Calculated properties

With r2SCAN meta-GGA, we obtain for intermetallic Sc₂Co₃Zn (space group R-3m, #166) a convex hull distance ΔE_hull of 9 meV/atom, an atomisation energy per atom of 4.25 eV/atom, a DOS at the Fermi level of 0.61 per eV per atom, a Sommerfeld constant without mass enhancement of 8.58 mJ/(mol K²) and a crystal density of 6.34 g/cc.